Calculated properties

compound & space group & theory & remark & result \\
\hline
tetragonal FePd$_{2}$Au & No. 123 & DFT (PBEsol) & - & total spin moment per formula unit 3.62 μB \\
monoclinic La$_{2}$Cr$_{2}$Ge$_{2}$N & No. 12 & DFT (r2SCAN) & - & magnetic moment per formula unit 0.00 μB \\
cubic Sr$_{2}$NiTaO$_{6}$ & No. 225 & LDA+U & - & net magnetisation 1.00 μB per formula unit \\
MnAlF7 & Pmmn & r2SCAN+U & - & magnetic moment 0.00 μB/formula unit \\
trigonal Pb$_{2}$Sc$_{9}$N$_{6}$S$_{2}$ & No. 164 & DFT (r2SCAN) & - & total magnetic moment 0.00 μB/formula unit \\
tetragonal Cs$_{2}$MgI$_{2}$Cl$_{4}$ & No. 123 & r2SCAN+rVV10 & - & total magnetization per formula unit 0.00 μB \\
tetragonal Cu$_{6}$CoO$_{4}$ & No. 137 & DFT (r2SCAN) & - & total magnetic moment per formula unit 0.00 μB \\
trigonal LiFeF$_{6}$ & No. 149 & PBEsol+U & another spin order may be lower & magnetic moment 3.00 μB per formula unit \\
trigonal Cs$_{2}$PtC$_{18}$H$_{18}$Br$_{6}$ & No. 164 & r2SCAN+rVV10 & - & magnetic moment 0.00 μB/formula unit \\
orthorhombic Sr$_{2}$Pd$_{3}$Bi$_{5}$ & No. 72 & r2SCAN+rVV10 & - & net magnetic moment 0.00 μB per formula unit \\
tetragonal Ni$_{4}$Ir$_{3}$ & No. 139 & DFT (r2SCAN) & - & total magnetic moment 0.00 μB/formula unit \\
Mg3MnN3 & Cmcm & DFT (r2SCAN) & - & total magnetic moment per formula unit 0.00 μB \\